| crystal | symmetry | method | vib. free energy (50 K) [meV per atom] | vib. free energy (100 K) [meV per atom] | vib. free energy (200 K) [meV per atom] | vib. free energy (298 K) [meV per atom] | vib. free energy (600 K) [meV per atom] | vib. free energy (1000 K) [meV per atom] |
|---|---|---|---|---|---|---|---|---|
| La2O3 | #167 | r²SCAN | 45 | 42 | 29 | 5 | -106 | -312 |
| La4RhO7 | #12 | r²SCAN | 49 | 46 | 33 | 11 | -96 | -295 |
| Ba5In4Te4S7 | #44 | r2SCAN+rVV10 | 24 | 18 | -8 | -45 | -202 | -469 |
| Fe13Ge3 | Pm-3m | r²SCAN | 37 | 34 | 20 | -5 | -124 | -341 |
| RbCdCl3 | #62 | r2SCAN+rVV10 | 23 | 17 | -9 | -45 | -202 | -470 |
| AgNiF3 | #167 | r2SCAN+U | 41 | 37 | 21 | -6 | -128 | -348 |
| Ba2Ag2SeSF2 | #99 | r²SCAN | 24 | 18 | -7 | -43 | -198 | -464 |
| AgCuZnSnTe4 | #82 | r2SCAN+rVV10 | 20 | 12 | -16 | -56 | -224 | -506 |
| orthorhombic Ni4B3 | - | r²SCAN | 66 | 65 | 56 | 41 | -43 | -210 |
| CdGa2Cl8 | #12 | r2SCAN+rVV10 | 31 | 25 | 1 | -33 | -179 | -432 |
| Rh3Te4 | C2/m | r²SCAN | 23 | 18 | -6 | -41 | -194 | -455 |
| MnCoSb | Fm-3m | r²SCAN | 33 | 30 | 13 | -15 | -143 | -372 |